Calculated properties

## Al₂YSc₂N₅ (R3m)
DFT (PBEsol) results
lowest optical phonon at the zone centre (negative if imaginary): 112.4 cm⁻¹

## Y₂Ge₃N₄O₃ (P4̄2₁m)
MACE-MPA-0 (machine-learned potential) results
lowest optical phonon at the zone centre (negative if imaginary): 61.33 cm⁻¹

## Ti2Ag (I4/mmm), +2% uniaxial strain along [100], other dimensions held
MACE-MPA-0 (machine-learned potential) results
lowest optical phonon at the zone centre (negative if imaginary): 109.2 cm⁻¹

## TaKO₃ (Pm3̄m), +2.4% shear deformation between [001] and [110]
rev-vdW-DF2 results
lowest optical phonon at the zone centre (negative if imaginary): 70.86 cm⁻¹

## Sr2RuAgN (P4/mmm)
DFT (PBEsol) results
lowest optical phonon at the zone centre (negative if imaginary): 24.94 cm⁻¹
resistivity from phonons at 300 K (in the basal plane): 38.27 μΩ cm
resistivity from phonons at 300 K (along c): 4.293 μΩ cm
electron-phonon coupling constant λ: 0.186
electrons' mean free path at 300 K: 14.90 nm

## Pb2SSe (I41/amd)
AM05 results
lowest optical phonon at the zone centre (negative if imaginary): 24.78 cm⁻¹

## ordered K₀.₅Li₀.₅GaS₂ (I4̄)
r2SCAN meta-GGA results
lowest optical phonon at the zone centre (negative if imaginary): 87.62 cm⁻¹
mean electronic relative permittivity: 4.439
long-wavelength refractive index (mean over directions): 2.107
birefringence (extraordinary less ordinary index): -0.053

## GaCdSbSe (R3m), at the lattice parameters of CdGaAsSe
PET-OMat-S (machine-learned potential) results
lowest optical phonon at the zone centre (negative if imaginary): 20.27 cm⁻¹

## ordered HfTa₀.₅Nb₀.₅N₂ (P3m1)
DFT (PBEsol) results
lowest optical phonon at the zone centre (negative if imaginary): 83.11 cm⁻¹
resistivity from phonons at 300 K (in the basal plane): 69.69 μΩ cm
resistivity from phonons at 300 K (along c): 42.08 μΩ cm
electron-phonon coupling constant λ: 0.548
electrons' mean free path at 300 K: 3.881 nm

## Sr₃Na₃AsSb₂ (P6̄2m), P = 4.5 GPa
PET-OMat-S (machine-learned potential) results
lowest optical phonon at the zone centre (negative if imaginary): 91.80 cm⁻¹

## Ag2Au (I4/mmm), +3% biaxial strain in the (001) plane, other dimensions held
EAM (force field) results
lowest optical phonon at the zone centre (negative if imaginary): 74.18 cm⁻¹

## ordered Sc₀.₂₅Ga₀.₂₅Al₀.₅N (P2/m)
MACE-MPA-0+D3(BJ) (machine-learned potential) results
lowest optical phonon at the zone centre (negative if imaginary): 132.4 cm⁻¹